formula; symmetry; theory; result
RhVO4; I41md; r2SCAN meta-GGA; unit-cell volume (24 atoms) 242.9 Å³
Mo2Ti2Nb3; #166; HISS; "unit-cell volume (hexagonal axes, Z = 3) 351.6 Å³; volume per atom 16.74 Å³"
Bi2Sn8HgIr7Rh2; #166; r2SCAN meta-GGA; unit-cell volume (hexagonal axes, Z = 3) 1248 Å³
CsTl2MoBr8; P2/m; r2SCAN+U+rVV10; "unit-cell volume 400.7 Å³; number of atoms in the cell 12; volume per atom 33.39 Å³"
GaSc2O4; #14; r2SCAN meta-GGA; "unit-cell volume 720.7 Å³; number of atoms in the cell 56; volume per atom 12.87 Å³"
SnHf3O8; #3; r2SCAN meta-GGA; "unit-cell volume 145.9 Å³; number of formula units Z 1"
ordered Ga0.25In0.75N; #215; revTPSS; unit-cell volume (8 atoms) 117.5 Å³
Zr2PtS3Se3; #156; MACE-MPA-0+D3(BJ) (machine-learned potential); "unit-cell volume 197.0 Å³; number of formula units Z 1"
ordered Ge0.25Si0.75; #156; DFT (PBE); "unit-cell volume 254.0 Å³; number of atoms in the cell 12; volume per atom 21.17 Å³"
TaAu5; P-62m; r2SCAN meta-GGA; "unit-cell volume 104.2 Å³; number of atoms in the cell 6"
D019 GaFe3; -; DFT (PBE); unit-cell volume (8 atoms) 97.12 Å³
Ge5O6; #216; r2SCAN meta-GGA; unit-cell volume (44 atoms) 947.8 Å³
CaPd2Sn2; I4/mmm; PET-OMat-S (machine-learned potential); unit-cell volume (Z = 2) 236.4 Å³
MgHg2S3; P-3m1; DFT (PBEsol); "unit-cell volume 117.4 Å³; number of formula units Z 1"
AlPO3Se; #1; DFT (PBEsol); unit-cell volume (Z = 1) 108.0 Å³
Pb4Zr3TiO12; R3m; HSE06 hybrid DFT; "unit-cell volume (hexagonal axes, 60 atoms) 843.6 Å³; volume per atom 14.06 Å³"